{"compound": "interface between TiSi₃ and a-Al₂O₃", "method": "r²SCAN", "remark": "a learned potential made the glass; this method failed a lab check: effective work function on HfO₂", "metal gate effective work function [eV]": 4.16}